r2SCAN run on TmRh4B4 (Ccce) finished: volume of the conventional unit cell (108 atoms) = 1238 Å³
SevenNet-0 (machine-learned potential) run on Cr3GeP (Cmcm) finished: volume of the conventional unit cell (20 atoms) = 271.2 Å³
SCAN+rVV10 run on HfPt2S2Se4 (C2/m) finished: volume of the conventional unit cell (Z = 2) = 395.6 Å³
HSE06 run on Mg7S3SeTe3 (R3m) finished: volume of the conventional unit cell (hexagonal axes) = 1160 Å³, number of atoms in the cell = 42
PBEsol run on LuIn2GaN4 (P3m1) finished: volume of the conventional unit cell (Z = 1) = 117.4 Å³, volume per atom = 14.68 Å³
r2SCAN+D3(BJ)-ATM run on RbMgAs3O6 (R3) finished: volume of the conventional unit cell (hexagonal axes, 33 atoms) = 593.8 Å³
r2SCAN run on spinel zinc indium sulfide finished: volume of the conventional unit cell (Z = 8) = 1205 Å³, volume per atom = 21.52 Å³
r2SCAN run on Mg4Pd2AgAu (R-3m) finished: volume of the conventional unit cell (hexagonal axes, Z = 3) = 400.3 Å³
r2SCAN run on HfPt5Sb2 (I4/mmm) finished: volume of the conventional unit cell (16 atoms) = 330.9 Å³
r2SCAN run on W4Nb3Mo (Cm) finished: volume of the conventional unit cell = 264.1 Å³, number of formula units Z = 2
PBEsol run on Ca6Ni2PdIn3 (Cmmm) finished: volume of the conventional unit cell (Z = 2) = 560.8 Å³
PET-OMat-S (machine-learned potential) run on GdCo2Ge2 (I4/mmm) finished: volume of the conventional unit cell = 161.7 Å³, number of atoms in the cell = 10
PBE run on Np2SnO2 (I4/mmm) finished: volume of the conventional unit cell = 193.9 Å³, number of formula units Z = 2
r2SCAN run on MgBi2HfO6 (R3) finished: volume of the conventional unit cell (hexagonal axes, Z = 3) = 406.5 Å³
PET-MAD-S 1.6 (machine-learned potential) run on MoTa4NbC6 (P3m1) finished: volume of the conventional unit cell = 132.2 Å³, number of formula units Z = 1
SevenNet-0 (machine-learned potential) run on Li6CdIn5 (P3m1) finished: volume of the conventional unit cell (12 atoms) = 242.3 Å³